{"formula": "RbCaLuSe3", "sg": "P21/m", "xc": "r2SCAN+rVV10", "unit cell volume (Z = 2) [Å³]": 337.7}
{"formula": "ordered Ge0.75Sn0.25", "sg": "No. 187", "xc": "PBE", "unit-cell volume [Å³]": 217.1, "number of atoms in the cell": 8, "volume per atom [Å³]": 27.14}
{"formula": "Ca2TeI2", "sg": "No. 166", "xc": "rev-vdW-DF2", "cell volume V (hexagonal axes) [Å³]": 549.5, "number of atoms in the cell": 15}
{"formula": "NdAsO4", "sg": "No. 141", "xc": "PBEsol", "unit cell volume [Å³]": 341.0, "number of atoms in the cell": 24}